Simulation summary

When hexagonal La2RhAs2 in P6_3/mmc is calculated with r2SCAN+rVV10, the electronic DOS at the Fermi energy is 0.68 per eV per atom.
We ran r2SCAN on La2Pd4GeAs3 in P-4m2 and found that its electronic DOS at the Fermi energy is 0.38 per eV per atom.
We ran r2SCAN on orthorhombic La3Ag3In8 in Immm and found that its electronic DOS at the Fermi energy is 0.22 per eV per atom.
We ran r2SCAN on orthorhombic TaCrAl in Imma and found that its electronic DOS at the Fermi energy is 0.59 per eV per atom.